Simulation summary

intermetallic TaMnNiRh (space group I-4m2) by HSE (remark: doubtful: it relaxed to a cell whose proportions differ from the given one's by over 8%) → net magnetic moment μ 0.00 μB per atom
cobalt gallium sulfide (Co₄GaS₈) (space group F-43m) by r²SCAN → net magnetic moment μ 0.07 μB per atom
D022 TaPd3 (space group I4/mmm) by DFT-LDA → net magnetic moment μ 0.00 μB per atom
intermetallic Ti₈Co₂Bi (space group C2/m) by r²SCAN → net magnetic moment μ 0.00 μB per atom
Na₃OF (space group Pnma) by r²SCAN → net magnetic moment μ 0.00 μB per atom
CsHg₂NbMo₂Te₂Se₄ (space group Cm) by r2SCAN+rVV10 → net magnetic moment μ 0.00 μB per atom
aluminum chromium chloride (Al₂CrCl₈) (space group Pca2₁) by r2SCAN+U+rVV10 → net magnetic moment μ 0.36 μB per atom
Be₆SiO₈ (space group Pmn2₁) by r²SCAN → net magnetic moment μ 0.00 μB per atom
LiPu(HF2)2F2 (space group P21/c) by r²SCAN → net magnetic moment μ 0.50 μB per atom
BiAuTe3 (space group R3m) by r2SCAN+D4 → net magnetic moment μ 0.00 μB per atom
Pd₂OF₃ (space group Pm) by r²SCAN → net magnetic moment μ 0.00 μB per atom
intermetallic CrAu₅ (space group C2/m), uniaxial strain ε = +1% along [001] by r²SCAN → net magnetic moment μ 0.00 μB per atom
copper silver carbide (CuAgC) (space group P-3m1) by r²SCAN → net magnetic moment μ 0.00 μB per atom
C14 HfMn₂ by rVV10 → net magnetic moment μ 0.36 μB per atom
intermetallic MnPb₄ (space group Fmmm) by SOGGA (remark: not the ground state) → net magnetic moment μ 0.00 μB per atom
silver aluminum fluoride (Ag₅Al₃F₁₄) (space group P4/mnc) by r2SCAN+D4 → net magnetic moment μ 0.00 μB per atom
gold copper iron oxide (AuCuFe₂O₄) (space group P-6m2), (0001) biaxial strain, ε_∥ = +2.4%, ε_⊥ = 0 by LAK → net magnetic moment μ 1.25 μB per atom
BaCoN3 (space group C2/m) by r²SCAN → net magnetic moment μ 0.00 μB per atom
gallium tin tantalum sulfide (GaSnTaS₅) (space group P3m1) by r2SCAN+rVV10 → net magnetic moment μ 0.00 μB per atom
intermetallic NiPd₁₄Ag (space group Amm2) by r²SCAN → net magnetic moment μ 0.38 μB per atom
calcium copper germanide (CaCu₆Ge₂) (space group P4/mmm) by r²SCAN → net magnetic moment μ 0.00 μB per atom
strontium lead telluride (SrPb₄Te₅) (space group R-3m) by r2SCAN+rVV10 → net magnetic moment μ 0.00 μB per atom
iridium platinum phosphide (Ir₃Pt₂P₂) (space group Cmcm) by r2SCAN+rVV10 → net magnetic moment μ 0.00 μB per atom
protactinium tin bromide (PaSn₂Br₈) (space group C2/m) by r2SCAN+rVV10 → net magnetic moment μ 0.09 μB per atom